First-principles data

K2CdSi (space group Cmcm)
functional: r²SCAN
cell volume (16 atoms): 530.9 Å³

monoclinic Ca5 Li3 Pt3 Sr1 (space group Cm, no. 8)
functional: HSE
cell volume: 694.1 Å³
number of formula units Z: 2
volume per atom: 28.92 Å³

CaPdSn2 (space group Cmcm)
functional: r²SCAN
cell volume: 371.8 Å³
number of atoms in the cell: 16

rhombohedral Bi1 Ni1 O3 (space group R3, no. 146)
functional: r²SCAN+U
cell volume (hexagonal axes): 347.4 Å³
number of atoms in the cell: 30

trigonal In1 La1 Si2 (space group P-3m1, no. 164)
functional: optPBE-vdW
cell volume (8 atoms): 194.2 Å³
volume per atom: 24.28 Å³

triclinic Gd1 La3 O23 S1 W6 (space group P1, no. 1)
functional: r²SCAN
cell volume (Z = 1): 518.8 Å³

cubic Ge6 Mg4 Pt3 Rh4 (space group Pm-3n, no. 223)
functional: r²SCAN
cell volume (Z = 2): 534.1 Å³

trigonal Sb1 Ti1 V1 (space group P-3m1, no. 164)
functional: r²SCAN
cell volume: 211.2 Å³
number of formula units Z: 4

NiCoF4 (space group P21/c)
functional: r²SCAN
cell volume (Z = 2): 123.8 Å³

tetragonal Hf2 O6 Ra1 Sr1 (space group P4/mmm, no. 123)
functional: r²SCAN
cell volume: 289.8 Å³
number of atoms in the cell: 20

trigonal Al1 Ga5 N6 (space group P3m1, no. 156)
functional: MACE-MPA-0 (machine-learned potential)
cell volume: 138.2 Å³
number of atoms in the cell: 12

cubic Bi1 Gd1 Pd6 (space group Fm-3m, no. 225)
functional: r²SCAN
cell volume (32 atoms): 552.3 Å³